{"formula": "δ′-niobium mononitride", "case": "+1.12% [0001]/[1-100] shear strain", "xc": "PET-OMAD-S (machine-learned potential)", "energy relative to the unstrained cell [meV/atom]": 0.716, "shear stress [GPa]": 2.023}
{"formula": "Ba2SrRuO6", "sg": "I4/m", "case": "(101) surface, ending in O over Ba, O and O", "xc": "r2SCAN", "work function [eV]": 4.06}
{"formula": "trigonal Mn₃NaS₆", "sg": "P-3m1, No. 164", "xc": "r2SCAN+DMFT at 600 K with a fixed double counting", "magnetic ions' share of the states at the poorer edge of the gap by DMFT, taken as 0 if there is no gap or a wide band sets it [%]": 0.00}
{"formula": "monoclinic Ag₂GeTe₃", "sg": "Cm, No. 8", "xc": "MS-PBEl", "density of states within about 0.4 eV of the Fermi level [states/eV per atom]": 0.263}
{"formula": "monoclinic AuRhTi", "sg": "C2/c, No. 15", "xc": "PET-OMat-S (machine-learned potential)", "formation energy [eV per atom]": -0.53}
{"formula": "SrCaZn2Bi4", "sg": "I4mm", "xc": "r2SCAN+rVV10", "calculated band gap [eV]": 0.00}
{"formula": "trigonal Ca₃SSe₂", "sg": "P-3m1, No. 164", "xc": "PBEsol", "formation energy [eV per atom]": -2.09}
{"formula": "Zr3Si", "sg": "P42/n", "case": "(310) surface", "xc": "r2SCAN", "surface energy [J/m²]": 1.96}